Simulation summary

Calculations on Cs2AgGaF6 [Fm-3m] with r²SCAN yield a Ga–F nearest-neighbor distance of 1.91 Å, an Ag–F nearest-neighbor distance of 2.49 Å and a Cs–F nearest-neighbor distance of 3.12 Å.
With r²SCAN, we obtain for the (110) NaPd3B surface [Pm-3m] a surface energy per unit area of 1.4 J/m².
Calculations on Ba2Mn2O5 [Pbam] with r²SCAN+U shifted to the HSE06 gap yield a refractive index extrapolated to infinite wavelength of 2.23, an electronic contribution to the dielectric constant of 4.97, an index of refraction at 589 nm of 2.37, a long-wavelength birefringence of 0.005, a birefringence at 589 nm of 0.045 and an Abbe no. of 9.6.
With r²SCAN, we obtain for Th5Os2Au2 [Cmce] a theoretical band gap of 0.0 eV.
With r²SCAN + spin-orbit coupling, we obtain for HgC4N2H4Cl2 [C2/m] a spin-orbit-induced spin splitting in the valence band of 0.00 meV, a linear-in-k valence-band spin-splitting parameter of 0.00 eV Å, a CB spin splitting of 0.00 meV and a spin-splitting coefficient α for conduction electrons of 0.00 eV Å.
With r²SCAN+rVV10, we obtain for Ba2ZrO4 (001) on a Mg2NF (001) substrate, fit 2 an ideal work of separation of 0.852 J/m², a shortest distance across the interface of 2.09 Å and a potential step due to the interface dipole of -2.11 eV.
With r²SCAN+rVV10 shifted to the HSE06 gap, we obtain for Rb2NpSe3 [C2/m] a refractive index extrapolated to infinite wavelength of 2.22, an electronic contribution to the dielectric constant of 4.93, an index of refraction at 589 nm of 2.43, a long-wavelength birefringence of 0.146, a birefringence at 589 nm of 0.281 and a direct absorption onset at α = 1 μm⁻¹ of 2.36 eV.
With r²SCAN, we obtain for beta-MgMoO4 [C2/m] a shear modulus μ of 34 GPa and a Young's modulus of 92 GPa.
Calculations on Sr2MgAg2 [C2/m] with r²SCAN yield a Fermi-level density of states of 0.52 per eV per atom.
Calculations on an atomically thin sheet of Sb2S2Te [R3m] (2-layer slab) with vdW-DF3-opt2 yield an energy of cleavage of 0.4 J/m².
With r²SCAN, we obtain for Sc3Co2PdAg3Zn3 [Imm2] a magnetic moment per atom of 0.2 μB/atom.
Calculations on RbLi2AgBr4 [I-42m] with r²SCAN+rVV10 yield an electron density-of-states effective mass of 0.39 m_0, a conduction band effective density of states Nc at 300 K of 6e+18 cm^-3, an energy separation between the two lowest conduction bands of 1.31 eV, a mh* of 8.0 m_0, a valence band DOS mass of 8.6 m_0 and a valence-band effective DOS at 300 K of 6.3e+20 cm^-3.
With r²SCAN, we obtain for MgHfIn [P63/mmc] a Mg–In nearest-neighbor distance of 2.78 Å and a Hf–Hf nearest-neighbor distance of 3.15 Å.
With r²SCAN, we obtain for Y4Sb3Se [Pmm2] an atomic volume of 29 A^3/atom.
With r²SCAN+rVV10, we obtain for amorphous N55Si45 at 3.016 g/cm³ (remark: a learned potential made the glass) an electronic dielectric constant of 5.01 and a relative permittivity εr (static) of 9.96.
With r²SCAN shifted to the HSE06 gap, we obtain for ordered MgGe0.5Si0.5N2 [Pmn2_1] a refractive index extrapolated to infinite wavelength of 2.04, an electronic contribution to the dielectric constant of 4.15, an index of refraction at 589 nm of 2.08, a long-wavelength birefringence of 0.043, a birefringence at 589 nm of 0.050 and an Abbe no. of 36.
With PBEsol+DMFT, we obtain for Ni4Au [R-3m] (at 2 GPa) a largest screened d-shell local moment in the paramagnetic phase of 0.398 Bohr magnetons, a max. d-shell μ_inst of 1.042 Bohr magnetons and a QP mass enhancement of 2.683.
With r²SCAN+U, we obtain for MgFeCrO4 [P4_122] (remark: without LO-TO splitting) a highest optical phonon frequency at Γ of 715 1/cm.
With r²SCAN, we obtain for LaP5O14 (lanthanum ultraphosphate) [P2_1/c] (temperature: 300 K) a phonon frequency below which 90% of the heat is carried for a grain size of 100 nm of 481 1/cm.
Calculations on MgMn2C [P6_3/mmc] with r²SCAN yield a Mn 3d partial density of states at the Fermi level per eV per Mn atom of 0.56 and a C 2p partial density of states at the Fermi level per eV per C atom of 0.069.
With AM05, we obtain for BaSrAgAs [F-43m] an atomic volume of 30 A^3/atom.
With HSE06, we obtain for PrBS3 [Pna2_1] an electronic contribution to the dielectric constant of 5.80, an optical refractive index of 2.41, a birefringence Δn of 0.111, a below-gap reflectance of 0.171 and an αel of 15.3 Å³ per formula unit.
Calculations on ordered In0.5Al0.5Se [C2/c] with r²SCAN+rVV10 shifted to the HSE06 gap yield a theoretical E_onset − Eg of 0.83 eV, a direct absorption onset at α = 10 μm⁻¹ of 1.63 eV, an α_direct at λ = 589 nm of 13 per μm and a η_max of an ideal 0.5 μm thick solar cell (direct transitions only) of 9.5 %.
With r²SCAN+SOC, we obtain for HfTaW2Si2 [Fmm2] a formation energy from the elements of -0.4 eV atom⁻¹.
With r²SCAN+rVV10, we obtain for Sn2PtS3Se3 [P3m1] (remark: doubtful: it includes the strain energy of another functional's geometry) a formation energy from the elements of -0.5 eV atom⁻¹.
With HSE12s, we obtain for Ni3Pd [I4/mmm] a theoretical band gap of 0.0 eV.
With rev-vdW-DF2, we obtain for HI3 [P2_1/m] a median of the energy distribution of optical transitions of 2.654 eV.
Calculations on YRh2Ge2 [I4/mmm] with r²SCAN yield a resistivity ρa at T = 300 K of 39 μΩ·cm and an electrical resistivity along the c axis at 300 K of 16 μΩ·cm.
Calculations on YSc2Rh [Cmcm] with r²SCAN yield a Fermi-level density of states of 1.06 per eV per atom.
With r²SCAN+U, we obtain for CoTi3V2(PO4)6 [P1] a bulk modulus B of 135 GPa.
With r²SCAN with HSE06 band edges, we obtain for O-site N in AuOF [R-3] a (0/−) acceptor level above the valence band of 2.58 eV and a (0/−) acceptor level below the conduction band of 0.65 eV.
With r²SCAN+U, we obtain for MgCoTeO6 [P-31c] (temperature: 600 K) a lattice contribution to the thermal conductivity parallel to a of 4.5 W/m-K, a κL along b of 4.5 W/m-K and a lattice thermal conductivity κl in the c direction of 2.5 W/m-K.